Computed values

Q: What does r2SCAN give for HfZrCo<sub>2</sub> (P4/mmm)?
A: The per-atom electron population of the occupied Hf(5d) states is 3.2, the occupied Hf 5d band center relative to the Fermi level is -2.52 eV, the per-atom electron population of the occupied Zr(4d) states is 3.2, the occupied Zr 4d band center relative to the Fermi level is -2.52 eV, the per-atom electron population of the occupied Co(3d) states is 7.7 and the occupied Co 3d band center relative to the Fermi level is -2.49 eV.